Calculated properties

Calculations on the 121Sb nuclear gamma resonance (NGR) spectrum of Ba2GeSb4S10 [P42/mbc, no. 135] with r2SCAN+rVV10 yield a site-averaged isomer shift δIS (rel. to InSb) of -5.23 mm/s.
With r2SCAN meta-GGA, we obtain for the 121Sb nuclear gamma resonance (NGR) spectrum of Nb3Sb3O13 [Cm, no. 8] a site-averaged isomer shift δIS (rel. to InSb) of 0.06 mm/s.
With r2SCAN meta-GGA, we obtain for the 121Sb nuclear gamma resonance (NGR) spectrum of Au5GeSb4 [I4/mmm, no. 139] a site-averaged isomer shift δIS (rel. to InSb) of -1.87 mm/s.
With r2SCAN+rVV10, we obtain for the 121Sb nuclear gamma resonance (NGR) spectrum of La4Sb2PS [P2/m, no. 10] a site-averaged isomer shift δIS (rel. to InSb) of 1.08 mm/s.
Calculations on the 121Sb Mössbauer spectrum of Ba2NiPd3Sb4 [P-4m2] with r2SCAN meta-GGA yield a site-averaged isomer shift δIS (rel. to InSb) of 0.20 mm/s.
Calculations on the 121Sb nuclear gamma resonance (NGR) spectrum of Sc6Ni2Sb [Immm, no. 71] with r2SCAN meta-GGA yield a site-averaged isomer shift δIS (rel. to InSb) of 1.60 mm/s.
Calculations on the 121Sb nuclear gamma resonance (NGR) spectrum of Sb3TeS6 [P21/m, no. 11] with r2SCAN+rVV10 yield a site-averaged isomer shift δIS (rel. to InSb) of -6.62 mm/s.